| Crystal | Symmetry | Method | Tc with μ* = 0.10 [K] | Tc with μ* = 0.16 [K] |
|---|---|---|---|---|
| CsCl-type TiRu | - | r2SCAN | 0.00 | 0.00 |
| monoclinic SrCaN | No. 12 | r2SCAN | 0.00 | 0.00 |
| tetragonal LaZn2Al2 | No. 139 | r2SCAN | 0.00 | 0.00 |
| tetragonal LaNi2GeAs | No. 129 | r2SCAN | 0.93 | 0.20 |
| tetragonal WGe2 | No. 139 | PBEsol+SOC | 0.72 | 0.00 |
| orthorhombic ThCo | No. 63 | PBEsol+SOC | 0.52 | 0.00 |
| tetragonal Nb2AuSn | No. 139 | r2SCAN | 0.00 | 0.00 |
| tetragonal La2IrPt3Al4 | No. 115 | r2SCAN | 3.7 | 1.8 |
| skutterudite LaPt4Ge12 | - | r2SCAN | 14 | 9.8 |
| Ti6Ge5 | Ibam | r2SCAN | 9.8 | 5.7 |
| cubic YSc6S8 | No. 225 | r2SCAN | 1.4 | 0.27 |
| orthorhombic YNiGa | No. 62 | r2SCAN | 1.6 | 0.48 |
| monoclinic Zr6N5 | No. 12 | r2SCAN | 6.5 | 2.6 |
| Y5RuCu4 | P4/mmm | r2SCAN | 0.55 | 0.00 |